With r²SCAN's bands fitted to HSE06's (with spin-orbit coupling), we obtain for monoclinic O5V2 (space group C2/m) an E_CBM − E_VBM of the bands used (HSE06+SOC) of 3.14 eV.
With r²SCAN's bands fitted to HSE06's (with spin-orbit coupling), we obtain for monoclinic C6La2Sr (space group P2_1/c) (temperature: 900, bands: hse06, carriers: electrons, doping: 19) an E_CBM − E_VBM of the bands used (HSE06+SOC) of 1.68 eV.
Calculations on monoclinic Sb3Te6Y (space group P2_1/m) with r²SCAN's bands fitted to HSE06's (with spin-orbit coupling) yield an E_CBM − E_VBM of the bands used (HSE06+SOC) of 0.53 eV.
Calculations on KMo2O4 (space group P1) (temperature: 900, bands: hse06, carriers: electrons, doping: 19) with r²SCAN's bands fitted to HSE06's (with spin-orbit coupling) yield an E_CBM − E_VBM of the bands used (HSE06+SOC) of 0.84 eV.
Calculations on Ba3MgTe2S3 (space group P63/m) (temperature: 600, bands: hse06, carriers: electrons, doping: 19) with r²SCAN's bands fitted to HSE06's (with spin-orbit coupling) yield an E_CBM − E_VBM of the bands used (HSE06+SOC) of 0.70 eV.
Calculations on tetragonal HgLi2SnTe4 (space group I-42m) (temperature: 600, bands: hse06, carriers: electrons, doping: 19) with r²SCAN's bands fitted to HSE06's (with spin-orbit coupling) yield an E_CBM − E_VBM of the bands used (HSE06+SOC) of 1.07 eV.